{"formula": "TaRhCoCu", "sg": "F-43m", "xc": "HSE06 hybrid DFT", "conventional cell volume [Å³]": 211.3, "number of formula units Z": 4, "volume per atom [Å³]": 13.21}
{"formula": "Cd6SSeTe4", "sg": "P-3m1", "xc": "r2SCAN meta-GGA", "conventional cell volume (Z = 1) [Å³]": 311.8}
{"formula": "Y3ZnNiCuAl3", "sg": "P-6", "xc": "r2SCAN meta-GGA", "conventional cell volume [Å³]": 172.2, "number of atoms in the cell": 9, "volume per atom [Å³]": 19.14}
{"formula": "LiAl2", "sg": "Fm-3m", "xc": "SOGGA", "conventional cell volume [Å³]": 205.5, "number of formula units Z": 4}
{"formula": "Ga2PAs", "sg": "Pmn2_1", "xc": "DFT (PBEsol)", "conventional cell volume [Å³]": 170.6, "number of atoms in the cell": 8}
{"formula": "Zr4In2CO", "sg": "P-3m1", "xc": "HSE06 hybrid DFT", "conventional cell volume [Å³]": 141.6, "number of atoms in the cell": 8}
{"formula": "RbO", "sg": "P63/mmc", "xc": "DFT (PBEsol)", "conventional cell volume [Å³]": 164.1, "number of atoms in the cell": 8, "volume per atom [Å³]": 20.51}
{"formula": "Ba3Ge2Si2", "sg": "Immm", "xc": "DFT (PBEsol)", "conventional cell volume (14 atoms) [Å³]": 398.4}
{"formula": "iron monotelluride", "sg": "Cmme", "xc": "r2SCAN meta-GGA", "conventional cell volume (Z = 4) [Å³]": 213.6}
{"formula": "BiSbTe4", "sg": "C2/m", "xc": "PET-MAD-S 1.6 (machine-learned potential)", "conventional cell volume [Å³]": 401.2, "number of formula units Z": 2}
{"formula": "InAlAsSb", "sg": "P3m1", "xc": "PBE+rVV10L", "conventional cell volume [Å³]": 117.8, "number of atoms in the cell": 4}
{"formula": "CdS", "sg": "P42/mnm", "xc": "r²SCAN+rVV10", "conventional cell volume (Z = 4) [Å³]": 210.2, "volume per atom [Å³]": 26.27}